Simulation summary

crystal, symmetry, functional, result
SrZn2Sn2, P4/nmm, r2SCAN, energy above hull 0.0 meV/atom; cohesive energy 2.65 eV/atom; states at Fermi level 0.21 per eV per atom; unenhanced Sommerfeld coefficient 2.50 mJ/(mol K²); density 6.22 g/cm³; formation energy with spin-orbit coupling -0.400 eV/atom
In9Zn2Y3, "Immm, No. 71", r2SCAN, energy above hull 126 meV/atom; cohesive energy 2.97 eV/atom; states at Fermi level 0.29 per eV per atom; unenhanced Sommerfeld coefficient 9.5 mJ/(mol K²); density 7.09 g/cm³
ZrIn3S6, "P2_1/m, No. 11", r2SCAN, energy above hull 105 meV/atom; cohesive energy 4.02 eV/atom; states at Fermi level 0.09 per eV per atom; unenhanced Sommerfeld coefficient 2.2 mJ/(mol K²); density 4.42 g/cm³
Rh7Ni2Sr3, "R-3m, No. 166", r2SCAN, energy above hull 23 meV/atom; cohesive energy 4.58 eV/atom; states at Fermi level 0.84 per eV per atom; unenhanced Sommerfeld coefficient 23.8 mJ/(mol K²); density 8.65 g/cm³
MgZr3Ti2, P4/mmm, r2SCAN, energy above hull 48 meV/atom; cohesive energy 4.65 eV/atom; states at Fermi level 1.01 per eV per atom; unenhanced Sommerfeld coefficient 14.28 mJ/(mol K²); density 5.12 g/cm³
Nb3MgS6, "P6_322, No. 182", r2SCAN, energy above hull 0.0 meV/atom; cohesive energy 5.29 eV/atom; states at Fermi level 0.34 per eV per atom; unenhanced Sommerfeld coefficient 8.1 mJ/(mol K²); density 4.35 g/cm³
ZnPd2, "I4/mmm, No. 139", r2SCAN, energy above hull 13 meV/atom; cohesive energy 3.69 eV/atom; states at Fermi level 0.30 per eV per atom; unenhanced Sommerfeld coefficient 2.13 mJ/(mol K²); density 10.81 g/cm³
MgCaSi2, "Pnma, No. 62", r2SCAN, energy above hull 27 meV/atom; cohesive energy 3.65 eV/atom; states at Fermi level 0.19 per eV per atom; unenhanced Sommerfeld coefficient 1.84 mJ/(mol K²); density 2.38 g/cm³